First-principles data

When Ga4AlAsPSb3 (space group P1) is calculated with PET-MAD-S 1.6+D3(BJ) (machine-learned potential), the unit cell volume (20 atoms) is 507.0 Å³.
We ran PET-OMat-S (machine-learned potential) on Fe2 Ni1 (space group Fm$\bar{3}$m, cubic) and found that its unit cell volume (12 atoms) is 162.1 Å³.
We ran HSE06 hybrid DFT on ordered LaSi$_{0.25}$Ge$_{0.75}$ (space group Cm, monoclinic) and found that its unit cell volume (16 atoms) is 425.8 Å³.
We ran r²SCAN+D3(BJ) on C$_{7}$H$_{5}$BrO$_{2}$ (space group P2$_{1}$, monoclinic) and found that its unit cell volume is 324.8 Å³ and its number of formula units Z is 2.
When Cd2 Cs1 Li3 S4 (space group I$\bar{4}$m2, tetragonal) is calculated with HSE06 hybrid DFT, the unit cell volume is 461.8 Å³, the number of atoms in the cell is 20 and the volume per atom is 23.09 Å³.
When Cu2 Ru1 (space group P$\bar{3}$m1, trigonal) is calculated with HSE06 hybrid DFT, the unit cell volume is 37.61 Å³ and the number of formula units Z is 1.
When HfZr2N4 (space group Cmcm) is calculated with r²SCAN+rVV10, the unit cell volume (Z = 4) is 338.0 Å³.
We ran PBE+D3(BJ) on InAlAsBi (space group R3m) and found that its unit cell volume (hexagonal axes, Z = 3) is 367.8 Å³.